First-principles data

r2SCAN meta-GGA gives Ba2Ag6InAl intermetallic in C2/m, No. 12 a bare intraband plasma frequency ħω_p of 3.20 eV, a lowest unscreened intraband plasma energy over electric-field directions of 3.14 eV, a lowest-energy plasmon of 7.89 eV, a plasmonic figure of merit −ε′/ε″ at 633 nm of 0.73, a solar absorptivity of the opaque material of 35 % and a luminous transmittance T_lum for a 10 nm thin film of 37 %.
r2SCAN+rVV10 gives Ag4Sb3Se8 in R-3m a bare intraband plasma frequency ħω_p of 2.54 eV, a lowest unscreened intraband plasma energy over electric-field directions of 2.45 eV, a lowest-energy plasmon of 0.97 eV, a transparency window width above the plasmon energy of 0.00 eV, a solar absorptivity of the opaque material of 62 % and a luminous transmittance T_lum for a 10 nm thin film of 41 %.
r2SCAN meta-GGA predicts that MgNi2Ge in P63/mmc has a bare intraband plasma frequency ħω_p of 5.87 eV, a lowest unscreened intraband plasma energy over electric-field directions of 4.57 eV, a lowest-energy plasmon of 17.11 eV, a plasmonic figure of merit −ε′/ε″ at 633 nm of 0.40, a solar absorptivity of the opaque material of 39 % and a luminous transmittance T_lum for a 10 nm thin film of 34 %.
r2SCAN meta-GGA gives Y3Cu6Sn5 intermetallic in Immm, No. 71 a bare intraband plasma frequency ħω_p of 3.31 eV, a lowest unscreened intraband plasma energy over electric-field directions of 2.56 eV, a lowest-energy plasmon of 13.96 eV, a solar absorptivity of the opaque material of 44 %, a luminous transmittance T_lum for a 10 nm thin film of 24 % and a width of the energy range where the principal components of Re ε differ in sign of 0.00 eV.
r2SCAN meta-GGA gives Co2NiPtN in P4/mmm a bare intraband plasma frequency ħω_p of 3.29 eV, a lowest unscreened intraband plasma energy over electric-field directions of 3.23 eV, a plasmonic figure of merit −ε′/ε″ at 633 nm of 0.08, a solar absorptivity of the opaque material of 43 %, a luminous transmittance T_lum for a 10 nm thin film of 22 % and a width of the energy range where the principal components of Re ε differ in sign of 0.00 eV.
r2SCAN meta-GGA gives HfZr5Zn6 intermetallic in Cmmm, No. 65 a bare intraband plasma frequency ħω_p of 2.03 eV, a lowest-energy plasmon of 15.33 eV, a solar absorptivity of the opaque material of 45 %, a luminous transmittance T_lum for a 10 nm thin film of 17 %, a width of the energy range where the principal components of Re ε differ in sign of 0.00 eV and an average interband contribution to Im(ε) in the 800–2500 nm range of 33.
r2SCAN meta-GGA predicts that Ta5Al intermetallic in Cmmm, No. 65 has a bare intraband plasma frequency ħω_p of 4.38 eV, a lowest unscreened intraband plasma energy over electric-field directions of 3.61 eV, a lowest-energy plasmon of 21.18 eV, a plasmonic figure of merit −ε′/ε″ at 633 nm of 0.06, a solar absorptivity of the opaque material of 39 % and a luminous transmittance T_lum for a 10 nm thin film of 19 %.
r2SCAN meta-GGA predicts that Zr3BN in Cmcm has a bare intraband plasma frequency ħω_p of 3.14 eV, a lowest unscreened intraband plasma energy over electric-field directions of 2.68 eV, a lowest-energy plasmon of 17.67 eV, a solar absorptivity of the opaque material of 47 %, a luminous transmittance T_lum for a 10 nm thin film of 26 % and a width of the energy range where the principal components of Re ε differ in sign of 0.00 eV.
r2SCAN meta-GGA predicts that BaMg3Ga2 intermetallic in C2/m, No. 12 has a bare intraband plasma frequency ħω_p of 3.42 eV, a lowest unscreened intraband plasma energy over electric-field directions of 2.41 eV, a lowest-energy plasmon of 10.95 eV, a plasmonic figure of merit −ε′/ε″ at 633 nm of 0.09, a solar absorptivity of the opaque material of 40 % and a luminous transmittance T_lum for a 10 nm thin film of 22 %.
r2SCAN+rVV10 gives CaY4Te5 in I4/m a bare intraband plasma frequency ħω_p of 4.63 eV, a lowest unscreened intraband plasma energy over electric-field directions of 4.31 eV, a lowest-energy plasmon of 1.97 eV, a transparency window width above the plasmon energy of 0.00 eV, a plasmonic figure of merit −ε′/ε″ at 633 nm of 0.22 and a solar absorptivity of the opaque material of 48 %.
r2SCAN meta-GGA gives HfRhPtAl in I-4m2 a bare intraband plasma frequency ħω_p of 2.66 eV, a lowest unscreened intraband plasma energy over electric-field directions of 2.02 eV, a lowest-energy plasmon of 17.37 eV, a solar absorptivity of the opaque material of 47 %, a luminous transmittance T_lum for a 10 nm thin film of 18 % and a width of the energy range where the principal components of Re ε differ in sign of 0.00 eV.
r2SCAN meta-GGA predicts that Co2RuAl3 intermetallic in P4/mmm, No. 123 has a bare intraband plasma frequency ħω_p of 4.29 eV, a lowest-energy plasmon of 21.15 eV, a plasmonic figure of merit −ε′/ε″ at 633 nm of 0.12, a solar absorptivity of the opaque material of 44 %, a luminous transmittance T_lum for a 10 nm thin film of 33 % and an average interband contribution to Im(ε) in the 800–2500 nm range of 27.
r2SCAN meta-GGA gives La2Ni4GeP3 in P-4m2, No. 115 a bare intraband plasma frequency ħω_p of 3.74 eV, a lowest unscreened intraband plasma energy over electric-field directions of 2.74 eV, a lowest-energy plasmon of 16.18 eV, a solar absorptivity of the opaque material of 48 %, a luminous transmittance T_lum for a 10 nm thin film of 32 % and a width of the energy range where the principal components of Re ε differ in sign of 0.00 eV.
r2SCAN meta-GGA predicts that Ca2HfRh5Si2 (calcium hafnium rhodium silicide) in P4/mbm, No. 127 has a bare intraband plasma frequency ħω_p of 3.75 eV, a lowest unscreened intraband plasma energy over electric-field directions of 2.36 eV, a lowest-energy plasmon of 13.56 eV, a plasmonic figure of merit −ε′/ε″ at 633 nm of 0.03, a solar absorptivity of the opaque material of 46 % and a luminous transmittance T_lum for a 10 nm thin film of 36 %.
r2SCAN meta-GGA predicts that Au6Zn5Al intermetallic in C2/m, No. 12 has a bare intraband plasma frequency ħω_p of 8.54 eV, a lowest unscreened intraband plasma energy over electric-field directions of 8.21 eV, a plasmonic figure of merit −ε′/ε″ at 633 nm of 0.70, a solar absorptivity of the opaque material of 21 %, a luminous transmittance T_lum for a 10 nm thin film of 20 % and a width of the energy range where the principal components of Re ε differ in sign of 0.00 eV.
r2SCAN meta-GGA gives Ca5Zn4Ga intermetallic in P4/mmm, No. 123 a bare intraband plasma frequency ħω_p of 5.76 eV, a lowest unscreened intraband plasma energy over electric-field directions of 5.35 eV, a lowest-energy plasmon of 11.43 eV, a plasmonic figure of merit −ε′/ε″ at 633 nm of 0.35, a solar absorptivity of the opaque material of 30 % and a luminous transmittance T_lum for a 10 nm thin film of 37 %.
r2SCAN meta-GGA gives La2IrZn7 intermetallic in P-4m2, No. 115 a bare intraband plasma frequency ħω_p of 4.09 eV, a lowest unscreened intraband plasma energy over electric-field directions of 2.63 eV, a lowest-energy plasmon of 12.79 eV, a plasmonic figure of merit −ε′/ε″ at 633 nm of 0.52, a solar absorptivity of the opaque material of 33 % and a luminous transmittance T_lum for a 10 nm thin film of 30 %.
r2SCAN meta-GGA gives CaMg2Ga4 intermetallic in C2/c, No. 15 a bare intraband plasma frequency ħω_p of 4.01 eV, a lowest unscreened intraband plasma energy over electric-field directions of 3.28 eV, a lowest-energy plasmon of 12.96 eV, a plasmonic figure of merit −ε′/ε″ at 633 nm of 0.09, a solar absorptivity of the opaque material of 38 % and a luminous transmittance T_lum for a 10 nm thin film of 20 %.
r2SCAN meta-GGA predicts that LaY2Zn4Si4 (lanthanum yttrium zinc silicide) in Immm, No. 71 has a bare intraband plasma frequency ħω_p of 3.46 eV, a lowest unscreened intraband plasma energy over electric-field directions of 3.16 eV, a lowest-energy plasmon of 14.67 eV, a solar absorptivity of the opaque material of 47 %, a luminous transmittance T_lum for a 10 nm thin film of 25 % and a width of the energy range where the principal components of Re ε differ in sign of 0.00 eV.
r2SCAN meta-GGA gives Sr2MgOsO6 (strontium magnesium osmium oxide) in I4/m, No. 87 a bare intraband plasma frequency ħω_p of 1.92 eV, a lowest-energy plasmon of 0.95 eV, a transparency window width above the plasmon energy of 1.54 eV, a solar absorptivity of the opaque material of 79 %, a luminous transmittance T_lum for a 10 nm thin film of 87 % and a width of the energy range where the principal components of Re ε differ in sign of 0.00 eV.
r2SCAN meta-GGA predicts that Zr5NiPb3 intermetallic in P6_3/mcm, No. 193 has a bare intraband plasma frequency ħω_p of 2.87 eV, a lowest unscreened intraband plasma energy over electric-field directions of 1.78 eV, a lowest-energy plasmon of 15.50 eV, a solar absorptivity of the opaque material of 48 %, a luminous transmittance T_lum for a 10 nm thin film of 24 % and a width of the energy range where the principal components of Re ε differ in sign of 0.00 eV.
r2SCAN meta-GGA predicts that BiIn2TeO8 in Cmmm has a bare intraband plasma frequency ħω_p of 2.57 eV, a lowest unscreened intraband plasma energy over electric-field directions of 0.57 eV, a lowest-energy plasmon of 1.75 eV, an onset of interband transitions of 2.03 eV, a transparency window width above the plasmon energy of 0.28 eV and a solar absorptivity of the opaque material of 74 %.
r2SCAN meta-GGA predicts that Pd8AuIn2 in C2/m has a bare intraband plasma frequency ħω_p of 4.82 eV, a lowest unscreened intraband plasma energy over electric-field directions of 4.28 eV, a plasmonic figure of merit −ε′/ε″ at 633 nm of 0.47, a solar absorptivity of the opaque material of 35 %, a luminous transmittance T_lum for a 10 nm thin film of 28 % and a width of the energy range where the principal components of Re ε differ in sign of 0.00 eV.
r2SCAN meta-GGA predicts that YZrAs in I4/mmm has a bare intraband plasma frequency ħω_p of 3.59 eV, a lowest unscreened intraband plasma energy over electric-field directions of 2.33 eV, a lowest-energy plasmon of 16.76 eV, a solar absorptivity of the opaque material of 47 %, a luminous transmittance T_lum for a 10 nm thin film of 34 % and a width of the energy range where the principal components of Re ε differ in sign of 0.00 eV.
r2SCAN meta-GGA predicts that PdCu6Sn in P-6m2 has a bare intraband plasma frequency ħω_p of 5.87 eV, a lowest unscreened intraband plasma energy over electric-field directions of 5.52 eV, a lowest-energy plasmon of 12.11 eV, a plasmonic figure of merit −ε′/ε″ at 633 nm of 0.99, a solar absorptivity of the opaque material of 27 % and a luminous transmittance T_lum for a 10 nm thin film of 27 %.
r2SCAN meta-GGA gives Ca3Ir2Zn3 in Cmcm a bare intraband plasma frequency ħω_p of 3.00 eV, a lowest unscreened intraband plasma energy over electric-field directions of 2.48 eV, a lowest-energy plasmon of 10.99 eV, a plasmonic figure of merit −ε′/ε″ at 633 nm of 0.20, a solar absorptivity of the opaque material of 43 % and a luminous transmittance T_lum for a 10 nm thin film of 27 %.
r2SCAN meta-GGA gives CaLaZn4 intermetallic in F-43m, No. 216 a bare intraband plasma frequency ħω_p of 4.28 eV, a lowest-energy plasmon of 11.71 eV, a plasmonic figure of merit −ε′/ε″ at 633 nm of 0.58, a solar absorptivity of the opaque material of 29 %, a luminous transmittance T_lum for a 10 nm thin film of 25 % and an average interband contribution to Im(ε) in the 800–2500 nm range of 56.
r2SCAN meta-GGA gives Sc3Te (scandium telluride) in P4/mmm, No. 123 a bare intraband plasma frequency ħω_p of 2.91 eV, a lowest unscreened intraband plasma energy over electric-field directions of 2.50 eV, a lowest-energy plasmon of 15.62 eV, a solar absorptivity of the opaque material of 55 %, a luminous transmittance T_lum for a 10 nm thin film of 40 % and a width of the energy range where the principal components of Re ε differ in sign of 0.00 eV.
r2SCAN meta-GGA predicts that Ca5Au6In intermetallic in Immm, No. 71 has a bare intraband plasma frequency ħω_p of 4.16 eV, a lowest unscreened intraband plasma energy over electric-field directions of 3.69 eV, a lowest-energy plasmon of 11.09 eV, a plasmonic figure of merit −ε′/ε″ at 633 nm of 1.1, a solar absorptivity of the opaque material of 29 % and a luminous transmittance T_lum for a 10 nm thin film of 42 %.
r2SCAN meta-GGA gives AuZnSb2 in Cm a bare intraband plasma frequency ħω_p of 5.43 eV, a lowest unscreened intraband plasma energy over electric-field directions of 3.76 eV, a lowest-energy plasmon of 13.77 eV, a plasmonic figure of merit −ε′/ε″ at 633 nm of 0.39 and a solar absorptivity of the opaque material of 37 %.
r2SCAN meta-GGA predicts that Y2Ag2Zn15 in R-3m has a bare intraband plasma frequency ħω_p of 4.30 eV, a lowest unscreened intraband plasma energy over electric-field directions of 3.97 eV, a lowest-energy plasmon of 11.84 eV, a plasmonic figure of merit −ε′/ε″ at 633 nm of 0.09, a solar absorptivity of the opaque material of 33 % and a luminous transmittance T_lum for a 10 nm thin film of 20 %.
r2SCAN meta-GGA predicts that Pd15Ga4Bi in P4/mmm has a bare intraband plasma frequency ħω_p of 3.12 eV, a lowest unscreened intraband plasma energy over electric-field directions of 2.47 eV, a plasmonic figure of merit −ε′/ε″ at 633 nm of 0.16, a solar absorptivity of the opaque material of 37 %, a luminous transmittance T_lum for a 10 nm thin film of 15 % and a width of the energy range where the principal components of Re ε differ in sign of 0.00 eV.